PET-OMat-S (machine-learned potential) predicts that tetragonal BaWS4 in I4_1/a has a min. optical phonon freq. at Γ (imag. as negative) of 19.93 cm-1.
PET-OMAD-S (machine-learned potential) gives orthorhombic scandium digermanide in Cmcm (+3.6% strain along [001], no Poisson relaxation) a min. optical phonon freq. at Γ (imag. as negative) of 74.47 cm-1.
r2SCAN gives hexagonal MgRh5 in P-62m a min. optical phonon freq. at Γ (imag. as negative) of 129.7 cm-1.
PBEsol predicts that Ta2Al in P63/mmc has a min. optical phonon freq. at Γ (imag. as negative) of 24.53 cm-1.
PET-MAD-S 1.6+D3(BJ) (machine-learned potential) gives hexagonal TeAsCl in P6_3mc (+2.4% strain along [1-100], no Poisson relaxation) a min. optical phonon freq. at Γ (imag. as negative) of 25.96 cm-1.
PBEsol gives tetragonal Cs2AlH5 in P4/mmm a min. optical phonon freq. at Γ (imag. as negative) of 54.20 cm-1, a mean high-frequency relative permittivity of 3.437, an orientationally averaged refractive index in the long-wavelength limit of 1.854 and a birefringence (n_e − n_o) of 0.146.
SevenNet-0 (machine-learned potential) gives hexagonal In3AsO4 in P6_3 a min. optical phonon freq. at Γ (imag. as negative) of 32.64 cm-1.
r2SCAN gives monoclinic Y2ScNa3O6 in C2/m a min. optical phonon freq. at Γ (imag. as negative) of 120.2 cm-1, a mean high-frequency relative permittivity of 3.420 and an orientationally averaged refractive index in the long-wavelength limit of 1.849.
PET-OMat-S (machine-learned potential) gives trigonal ordered HgS0.25Te0.75 in P3m1 a min. optical phonon freq. at Γ (imag. as negative) of 17.58 cm-1.
PET-OMat-S (machine-learned potential) gives tetragonal Au3InSb2 in I4/mmm a min. optical phonon freq. at Γ (imag. as negative) of 16.67 cm-1.
LDA predicts that 1T-ZrTe2 in P-3m1 has a min. optical phonon freq. at Γ (imag. as negative) of 103.6 cm-1.
PBEsol predicts that tetragonal BaYS2F in P4/mmm has a min. optical phonon freq. at Γ (imag. as negative) of 28.96 cm-1, a mean high-frequency relative permittivity of 5.139, an orientationally averaged refractive index in the long-wavelength limit of 2.267 and a birefringence (n_e − n_o) of -0.302.
MACE-MPA-0 (machine-learned potential) gives SrCu3O4 in Cmmm (-1.5% uniaxial strain along [010], other dimensions held) a min. optical phonon freq. at Γ (imag. as negative) of 86.70 cm-1.
PBEsol predicts that tetragonal ordered Si0.5Ge0.1Sn0.4 in I-4m2 (external pressure of 8 GPa) has a min. optical phonon freq. at Γ (imag. as negative) of 37.98 cm-1.
r2SCAN predicts that SrPb5Te6 in C2/m (at 4.5 GPa) has a min. optical phonon freq. at Γ (imag. as negative) of 36.81 cm-1.
PBEsol gives Ca2Mg3Pd2 in C2/m (-1% biaxial strain in the (001) plane) a min. optical phonon freq. at Γ (imag. as negative) of 76.69 cm-1.
r2SCAN predicts that rhombohedral ordered SnS0.25Se0.75 in R-3m has a min. optical phonon freq. at Γ (imag. as negative) of -59.22 cm-1.
PBEsol gives orthorhombic Nb2PdSi2 in Immm (-1.5% [100] uniaxial strain) a min. optical phonon freq. at Γ (imag. as negative) of 103.2 cm-1.
r2SCAN gives tetragonal Sc6AlN7 in I4/mmm a min. optical phonon freq. at Γ (imag. as negative) of -133.8 cm-1.
r2SCAN gives BeTe in F-43m (+2.25% shear strain between [110] and [001]) a min. optical phonon freq. at Γ (imag. as negative) of 448.2 cm-1, an orientation-averaged phonon thermal conductivity at 300 K of 75.61 W m⁻¹ K⁻¹ and a Tr(κ_L)/3 at 300 K with zero isotopic mass variance of 147.1 W m⁻¹ K⁻¹.
PBEsol gives tetragonal Mg2ScSn in P4/mmm (+2.4% biaxial (001) strain at constant perpendicular cell length) a min. optical phonon freq. at Γ (imag. as negative) of 135.8 cm-1.
PBEsol gives orthorhombic YGaAl3N5 in Imm2 ((100) plane strained biaxially by +1.5%) a min. optical phonon freq. at Γ (imag. as negative) of 83.17 cm-1, a mean high-frequency relative permittivity of 5.748 and an orientationally averaged refractive index in the long-wavelength limit of 2.397.
r2SCAN predicts that LiCuAl2Se4 in I-42m has a min. optical phonon freq. at Γ (imag. as negative) of 79.81 cm-1.
PBEsol predicts that orthorhombic ordered Ga1.5Al0.5NAs in Cmm2 has a min. optical phonon freq. at Γ (imag. as negative) of 91.28 cm-1.
PBEsol predicts that orthorhombic CaLaNiCu in Amm2 (-3% [001] uniaxial strain) has a min. optical phonon freq. at Γ (imag. as negative) of 84.31 cm-1.
MACE-MPA-0 (machine-learned potential) gives rhombohedral Nb3N2 in R-3c a min. optical phonon freq. at Γ (imag. as negative) of 150.3 cm-1.
HSE06 predicts that Ta2SiB in P63/mmc has a min. optical phonon freq. at Γ (imag. as negative) of 86.89 cm-1.
r2SCAN predicts that BaNbB4 in P6/mmm has a min. optical phonon freq. at Γ (imag. as negative) of 109.7 cm-1.
PET-OMat-S (machine-learned potential) gives rhombohedral Sc3S2 in R-3m (+6.75% shear deformation between [11-20] and [0001]) a min. optical phonon freq. at Γ (imag. as negative) of 107.9 cm-1.
PBEsol predicts that tetragonal SrAu2Si2 in I4/mmm has a min. optical phonon freq. at Γ (imag. as negative) of 58.57 cm-1.
SevenNet-0 (machine-learned potential) predicts that hexagonal SrNiPdSn in P-6m2 has a min. optical phonon freq. at Γ (imag. as negative) of 38.94 cm-1.
r2SCAN predicts that orthorhombic MgZn2Ge3 in Cmmm has a min. optical phonon freq. at Γ (imag. as negative) of 13.54 cm-1.